Ga3PAs2 in P3m1 | PET-MAD-S 1.6 (machine-learned potential) | conventional cell volume 131.5 Å³ | number of formula units Z 1 | volume per atom 21.92 Å³
β-iron monoboride in Pnma | optB86b-vdW | conventional cell volume 62.96 Å³ | number of formula units Z 4 | volume per atom 7.870 Å³